DFT results

r²SCAN run on InTiS₂ (R3̄m, no. 166) finished: unscreened Drude plasma energy = 4.49 eV, lowest principal unscreened plasma frequency = 2.24 eV, lowest plasmon frequency = 7.78 eV, −ε′/ε″ (633 nm) = 0.34, opaque-surface solar absorptance α_sol = 44 %